Computed values

| Crystal | Symmetry | Case | Method | Remark | Result |
|---|---|---|---|---|---|
| ZnAlAsSe | R3m | Se_As defect | HSE06 | - | transition level above valence band (+1/0) 2.40 eV; transition level below conduction band (+1/0) 0.02 eV |
| SrCu2GeSe4 | Ama2 | N_Se defect, 4b site (0.25, 0.05, 0.25) | DD-RSH-CAM | further charges may be stable | transition level above valence band (0/-1) 1.06 eV; transition level below conduction band (0/-1) 1.18 eV |
| alpha-quartz SiO2 | P3221 | Mg on Si's site next to N on O's site | r2SCAN | Mg_Si–N_O(-3) may not be converged; Mg_Si–N_O can rearrange into a lower defect | transition level above valence band (-2/-3) 4.68 eV |
| Hf2ON2 | I4/mmm | Fe_Hf defect | HSE06 | - | transition level above valence band (0/-1) 0.86 eV; transition level below conduction band (0/-1) 2.17 eV; transition level above valence band (-1/-2) 2.61 eV; transition level below conduction band (-1/-2) 0.41 eV |
| B4 ZnO | - | nearest-neighbor Ga_Zn–V_Zn pair | PBE0 | - | transition level above valence band (+1/0) 0.79 eV; transition level above valence band (0/-1) 1.16 eV |
| CdCN2 | R-3m | In on Cd's site | HSE06 | - | transition level above valence band (+1/-1) 2.69 eV; transition level below conduction band (+1/-1) 0.94 eV |
| CdGaSbS | R3m | V_S defect | r²SCAN+rVV10 with HSE06 band edges | - | transition level above valence band (0/-1) 0.87 eV; transition level below conduction band (0/-1) 0.04 eV; transition level above valence band (-1/-2) 0.89 eV; transition level below conduction band (-1/-2) 0.02 eV |
| B-Ta2O5 | - | Ti_i defect | HSE06 | further charges may be stable | transition level above valence band (+4/+3) 3.29 eV; transition level below conduction band (+4/+3) 1.41 eV; transition level above valence band (+3/+2) 3.86 eV; transition level below conduction band (+3/+2) 0.84 eV; transition level above valence band (+2/+1) 4.14 eV; transition level below conduction band (+2/+1) 0.57 eV |
| Si2ON2 | Cmc2_1 | Cl_O defect | HSE06 | further charges may be stable | transition level above valence band (+1/-1) 4.04 eV; transition level below conduction band (+1/-1) 2.55 eV |
| K2HfH6 | P-62m | V_H defect, at (x, y, z) = (0.69, 0, 0.5), Wyckoff 3g | r²SCAN with HSE06 band edges | - | transition level above valence band (+1/0) 2.81 eV; transition level below conduction band (+1/0) 2.07 eV; transition level above valence band (0/-1) 4.59 eV; transition level below conduction band (0/-1) 0.29 eV |
| Na2HgO2 | I4/mmm | C on O's site | HSE06 | - | transition level above valence band (+2/+1) 0.34 eV; transition level below conduction band (+2/+1) 2.62 eV; transition level above valence band (+1/0) 1.32 eV; transition level below conduction band (+1/0) 1.64 eV |
| BaPdS2 | Cmcm | N on S's site | r²SCAN+rVV10 with HSE06 band edges | further charges may be stable | transition level above valence band (+1/0) 0.32 eV; transition level below conduction band (+1/0) 0.87 eV |
| ZnTa2O6 | Pbcn | interstitial Ta | r²SCAN with HSE06 band edges | further charges may be stable | transition level above valence band (+5/+3) 3.58 eV; transition level below conduction band (+5/+3) 1.07 eV; transition level above valence band (+3/+2) 3.99 eV; transition level below conduction band (+3/+2) 0.66 eV; transition level above valence band (+2/+1) 4.04 eV; transition level below conduction band (+2/+1) 0.62 eV |
| Sr2Bi2O2Se3 | C2/m | V_O defect | HSE06 | further charges may be stable | transition level above valence band (+2/0) 0.81 eV; transition level below conduction band (+2/0) 0.88 eV |
| SrSc2O4 | Pnma | V_O defect, Wyckoff 4c, x = 0.07, y = 0.25, z = 0.57 | DD-RSH-CAM | further charges may be stable | transition level above valence band (+2/+1) 3.88 eV; transition level below conduction band (+2/+1) 2.65 eV; transition level above valence band (+1/0) 4.99 eV; transition level below conduction band (+1/0) 1.54 eV |
| AgCuAl2Se4 | I-42m | N on Se's site | r²SCAN with HSE06 band edges | further charges may be stable | transition level above valence band (0/-1) 0.49 eV; transition level below conduction band (0/-1) 1.25 eV |
| AgCuZnSnSe4 | I-4 | Ag vacancy | r²SCAN+rVV10 with HSE06 band edges | - | transition level above valence band (0/-1) 0.03 eV; transition level below conduction band (0/-1) 0.76 eV |
| rhombohedral B4C | R-3m | B vacancy, site 18h at 0.17 0.83 0.14 | HSE06 | - | transition level above valence band (+1/0) 0.52 eV; transition level below conduction band (+1/0) 2.01 eV; transition level above valence band (0/-1) 1.28 eV; transition level below conduction band (0/-1) 1.25 eV |
| SiSe2 | I-42d | N_Se defect | HSE06 | further charges may be stable | transition level above valence band (0/-1) 0.33 eV; transition level below conduction band (0/-1) 2.95 eV |
| Sr4CaO5 | I4/m | interstitial O | r²SCAN with HSE06 band edges | - | transition level above valence band (0/-2) 3.15 eV; transition level below conduction band (0/-2) 1.74 eV |
| SrCuSbOSe2 | P2_1/m | La_Sr defect | HSE06 | - | transition level above valence band (+1/-1) 1.46 eV; transition level below conduction band (+1/-1) 0.41 eV |
| Ag2Ga2TeS3 | C2 | Co on Ga's site | HSE06 | - | transition level above valence band (0/-1) 0.26 eV; transition level below conduction band (0/-1) 1.66 eV |
| Ba2YGaTe5 | Cmc2_1 | V_Te defect, crystallographic site 4a located at 0, 0.5, 0.92 | r²SCAN+rVV10 with HSE06 band edges | further charges may be stable | transition level above valence band (+2/0) 0.36 eV; transition level below conduction band (+2/0) 0.72 eV |
| C-type Y2O3 | - | nearest-neighbor Ca_Y–H_i pair | HSE06 | - | transition level above valence band (+1/0) 0.39 eV; transition level below conduction band (+1/0) 5.27 eV; transition level above valence band (0/-2) 3.87 eV; transition level below conduction band (0/-2) 1.79 eV |